Simulation summary

Sb3O2F5 in P2/c by G0W0 from r2SCAN (with r2SCAN's spin-orbit coupling added) => theoretical least direct gap by G0W0 with spin-orbit coupling 6.07 eV, theoretical excess of the least direct gap over the band gap by G0W0 with spin-orbit coupling 0.01 eV
monoclinic AgSbS$_{2}$ in C2/c by G0W0 from r2SCAN (with r2SCAN's spin-orbit coupling added) => theoretical least direct gap by G0W0 with spin-orbit coupling 2.13 eV, theoretical excess of the least direct gap over the band gap by G0W0 with spin-orbit coupling 0.13 eV
Ca$_{6}$ZrO$_{8}$ in Fm-3m by G0W0 from r2SCAN (with r2SCAN's spin-orbit coupling added) => theoretical least direct gap by G0W0 with spin-orbit coupling 6.82 eV, theoretical excess of the least direct gap over the band gap by G0W0 with spin-orbit coupling 0.00 eV
YMoN$_{3}$ in C2/c by G0W0 from r2SCAN (with r2SCAN's spin-orbit coupling added) => theoretical least direct gap by G0W0 with spin-orbit coupling 3.27 eV, theoretical excess of the least direct gap over the band gap by G0W0 with spin-orbit coupling 0.19 eV
Ga$_{2}$Al$_{2}$C$_{3}$ in R-3m by G0W0 from r2SCAN (with r2SCAN's spin-orbit coupling added) => theoretical least direct gap by G0W0 with spin-orbit coupling 2.90 eV, theoretical excess of the least direct gap over the band gap by G0W0 with spin-orbit coupling 1.62 eV
Cd(OH)F in P6$_{3}$mc by G0W0 from r2SCAN (with r2SCAN's spin-orbit coupling added) => theoretical least direct gap by G0W0 with spin-orbit coupling 4.93 eV, theoretical excess of the least direct gap over the band gap by G0W0 with spin-orbit coupling 0.00 eV
Mg$_{2}$CdTe$_{3}$ in Cc by G0W0 from r2SCAN (with r2SCAN's spin-orbit coupling added) => theoretical least direct gap by G0W0 with spin-orbit coupling 3.03 eV, theoretical excess of the least direct gap over the band gap by G0W0 with spin-orbit coupling 0.00 eV
TlInO$_{2}$(OH)$_{2}$ in Pm by G0W0 from r2SCAN (with r2SCAN's spin-orbit coupling added) => theoretical least direct gap by G0W0 with spin-orbit coupling 2.36 eV, theoretical excess of the least direct gap over the band gap by G0W0 with spin-orbit coupling 0.00 eV